First-principles data

Compound, Symmetry, Theory, Result
tetragonal TiZr2HfN, No. 123, r2SCAN, Hf 5d orbital occupancy per atom 2.8; occupied Hf 5d band centre relative to EF -1.87 eV; Zr 4d orbital occupancy per atom 3.0; occupied Zr 4d band centre relative to EF -1.72 eV; Ti 3d orbital occupancy per atom 2.7; occupied Ti 3d band centre relative to EF -0.90 eV
rhombohedral Fe6LiGe5, No. 166, r2SCAN, Fe 3d orbital occupancy per atom 6.8; occupied Fe 3d band centre relative to EF -2.88 eV; Ge 4s orbital occupancy per atom 1.5; occupied Ge 4s band centre relative to EF -9.35 eV; Ge 4p orbital occupancy per atom 3.1; occupied Ge 4p band centre relative to EF -4.05 eV
monoclinic Hf4SrS8, No. 12, r2SCAN+rVV10, Hf 5d orbital occupancy per atom 2.8; S 3p orbital occupancy per atom 4.7; occupied S 3p band centre relative to EF -4.33 eV
orthorhombic PdIrGe2, No. 31, r2SCAN, Ir 5d orbital occupancy per atom 8.1; occupied Ir 5d band centre relative to EF -3.20 eV; Pd 4d orbital occupancy per atom 9.2; occupied Pd 4d band centre relative to EF -4.11 eV; Ge 4s orbital occupancy per atom 1.4; occupied Ge 4s band centre relative to EF -9.28 eV
monoclinic Fe3Cr4Zr2C3, No. 15, r2SCAN, C 2p orbital occupancy per atom 3.2; occupied C 2p band centre relative to EF -4.59 eV
monoclinic CuCsSbSe3, No. 11, r2SCAN+rVV10, Cs 5p orbital occupancy per atom 6.0; occupied Cs 5p band centre relative to EF -8.78 eV; Cu 3d orbital occupancy per atom 9.7; occupied Cu 3d band centre relative to EF -2.34 eV; Sb 5s orbital occupancy per atom 1.8; occupied Sb 5s band centre relative to EF -8.58 eV
triclinic PbSbF7, No. 2, r2SCAN+rVV10, Pb 6s orbital occupancy per atom 1.9; Pb 6s-band center vs. VBM (occupied states) -3.76 eV; Pb 6p orbital occupancy per atom 0.6; Pb 6p-band center vs. VBM (occupied states) -2.72 eV; Sb 5s orbital occupancy per atom 0.6; Sb 5s-band center vs. VBM (occupied states) -8.12 eV
tetragonal IrRhFe, No. 107, r2SCAN, Fe 3d orbital occupancy per atom 6.5; occupied Fe 3d band centre relative to EF -3.63 eV; Rh 4d orbital occupancy per atom 8.3; occupied Rh 4d band centre relative to EF -3.05 eV; Ir 5d orbital occupancy per atom 7.9; occupied Ir 5d band centre relative to EF -3.60 eV
orthorhombic HfSc3Y, No. 51, r2SCAN, Y 4d orbital occupancy per atom 2.4; occupied Y 4d band centre relative to EF -1.07 eV; Sc 3d orbital occupancy per atom 1.9; occupied Sc 3d band centre relative to EF -0.85 eV; Hf 5d orbital occupancy per atom 2.9; occupied Hf 5d band centre relative to EF -1.01 eV
tetragonal Al3Zn4PdLa2, No. 115, r2SCAN, Zn 3d orbital occupancy per atom 9.9; occupied Zn 3d band centre relative to EF -7.46 eV; Al 3p orbital occupancy per atom 2.8; occupied Al 3p band centre relative to EF -2.39 eV
AgAu4, I4/m, r2SCAN, Ag 4d orbital occupancy per atom 9.9; occupied Ag 4d band centre relative to EF -4.58 eV; Au 5d orbital occupancy per atom 9.8; occupied Au 5d band centre relative to EF -4.27 eV
monoclinic In2TlLi3O6, No. 12, r2SCAN, In 5p orbital occupancy per atom 0.8; In 5p-band center vs. VBM (occupied states) -2.75 eV; O 2p orbital occupancy per atom 5.0; O 2p-band center vs. VBM (occupied states) -1.69 eV
Tl2AgNbSe4, Fddd, r2SCAN+rVV10, Se 4p orbital occupancy per atom 4.4; Se 4p-band center vs. VBM (occupied states) -2.07 eV
monoclinic Bi4Sc2Ba3, No. 12, r2SCAN+rVV10, Ba 5p orbital occupancy per atom 6.0; occupied Ba 5p band centre relative to EF -14.25 eV; Sc 3d orbital occupancy per atom 1.7; occupied Sc 3d band centre relative to EF -1.93 eV; Bi 6s orbital occupancy per atom 1.8; occupied Bi 6s band centre relative to EF -10.62 eV
orthorhombic Ni3AsSe, No. 26, r2SCAN, Ni 3d orbital occupancy per atom 8.8; occupied Ni 3d band centre relative to EF -2.17 eV; As 4s orbital occupancy per atom 1.7; occupied As 4s band centre relative to EF -12.38 eV; As 4p orbital occupancy per atom 3.7; occupied As 4p band centre relative to EF -4.93 eV
Dy2Si2O7, P-1, r2SCAN, Dy 5d orbital occupancy per atom 1.1; Dy 5d-band center vs. VBM (occupied states) -3.20 eV; Si 3p orbital occupancy per atom 0.9; Si 3p-band center vs. VBM (occupied states) -4.32 eV; O 2p orbital occupancy per atom 5.0; O 2p-band center vs. VBM (occupied states) -2.68 eV
hexagonal SnIrY, No. 189, r2SCAN, Y 4d orbital occupancy per atom 2.1; occupied Y 4d band centre relative to EF -2.57 eV; Ir 5d orbital occupancy per atom 8.2; occupied Ir 5d band centre relative to EF -2.44 eV; Sn 5s orbital occupancy per atom 1.3; occupied Sn 5s band centre relative to EF -7.91 eV
tetragonal BaSbSe2F, No. 129, r2SCAN+rVV10, Ba 5p orbital occupancy per atom 6.0; Ba 5p-band center vs. VBM (occupied states) -12.03 eV; Sb 5s orbital occupancy per atom 1.9; Sb 5s-band center vs. VBM (occupied states) -8.77 eV; Sb 5p orbital occupancy per atom 2.2; Sb 5p-band center vs. VBM (occupied states) -3.46 eV
monoclinic Co2La8S, No. 12, r2SCAN, S 3p orbital occupancy per atom 4.4; occupied S 3p band centre relative to EF -4.55 eV
hexagonal Ru3Sc3Ge2B, No. 189, r2SCAN, Sc 3d orbital occupancy per atom 1.9; occupied Sc 3d band centre relative to EF -2.17 eV; Ru 4d orbital occupancy per atom 7.3; occupied Ru 4d band centre relative to EF -2.23 eV; Ge 4s orbital occupancy per atom 1.4; occupied Ge 4s band centre relative to EF -8.96 eV
rhombohedral SrSiB2O6, No. 148, r2SCAN, Si 3p orbital occupancy per atom 1.0; Si 3p-band center vs. VBM (occupied states) -5.82 eV; B 2p orbital occupancy per atom 1.1; B 2p-band center vs. VBM (occupied states) -4.49 eV; O 2p orbital occupancy per atom 5.0; O 2p-band center vs. VBM (occupied states) -2.69 eV
monoclinic K3EuAs2O8, No. 11, r2SCAN, As 4s orbital occupancy per atom 0.5; As 4s-band center vs. VBM (occupied states) -7.73 eV; As 4p orbital occupancy per atom 1.2; As 4p-band center vs. VBM (occupied states) -4.30 eV; O 2p orbital occupancy per atom 5.0; O 2p-band center vs. VBM (occupied states) -1.97 eV
Au2(Se2O5)(SeO3)2, C2/c, r2SCAN, Au 5d orbital occupancy per atom 8.8; Au 5d-band center vs. VBM (occupied states) -3.39 eV; Se 4p orbital occupancy per atom 2.1; Se 4p-band center vs. VBM (occupied states) -4.72 eV; O 2p orbital occupancy per atom 4.8; O 2p-band center vs. VBM (occupied states) -2.90 eV
tetragonal Fe4Zr4Ge7, No. 139, r2SCAN, Zr 4d orbital occupancy per atom 3.2; occupied Zr 4d band centre relative to EF -2.38 eV; Fe 3d orbital occupancy per atom 6.8; occupied Fe 3d band centre relative to EF -2.53 eV; Ge 4s orbital occupancy per atom 1.4; occupied Ge 4s band centre relative to EF -9.16 eV
orthorhombic NiY4Te3, No. 65, r2SCAN+rVV10, Te 5p orbital occupancy per atom 4.6; occupied Te 5p band centre relative to EF -4.01 eV
Rb3TlSb2, Ibam, r2SCAN+rVV10, Rb 4p orbital occupancy per atom 6.0; Rb 4p-band center vs. VBM (occupied states) -12.04 eV; Tl 6s orbital occupancy per atom 1.4; Tl 6s-band center vs. VBM (occupied states) -6.08 eV; Tl 6p orbital occupancy per atom 1.9; Sb 5s orbital occupancy per atom 1.7
orthorhombic HfSc4N5, No. 71, r2SCAN, Sc 3d orbital occupancy per atom 1.5; occupied Sc 3d band centre relative to EF -3.98 eV; Hf 5d orbital occupancy per atom 2.1; occupied Hf 5d band centre relative to EF -4.77 eV; N 2p orbital occupancy per atom 4.2; occupied N 2p band centre relative to EF -4.24 eV
hexagonal Mn12P7, No. 174, r2SCAN, Mn 3d orbital occupancy per atom 5.9; occupied Mn 3d band centre relative to EF -2.65 eV; P 3p orbital occupancy per atom 3.8; occupied P 3p band centre relative to EF -5.30 eV
NaAg2YCl6, R3, r2SCAN+rVV10, Ag 4d orbital occupancy per atom 9.9; Ag 4d-band center vs. VBM (occupied states) -1.70 eV; Y 4d orbital occupancy per atom 1.6; Cl 3p orbital occupancy per atom 5.6; Cl 3p-band center vs. VBM (occupied states) -2.79 eV
tetragonal Pt4YLaGe4, No. 99, r2SCAN, La 5d orbital occupancy per atom 2.2; occupied La 5d band centre relative to EF -2.90 eV; La 4f orbital occupancy per atom 0.2; occupied La 4f band centre relative to EF -2.26 eV; Y 4d orbital occupancy per atom 2.0; occupied Y 4d band centre relative to EF -2.73 eV
triclinic Gd2NBr3, No. 2, r2SCAN+rVV10, Br 4p orbital occupancy per atom 5.4; Br 4p-band center vs. VBM (occupied states) -2.38 eV
hexagonal GaPt2Si2, No. 194, r2SCAN, Si 3p orbital occupancy per atom 2.6; occupied Si 3p band centre relative to EF -4.88 eV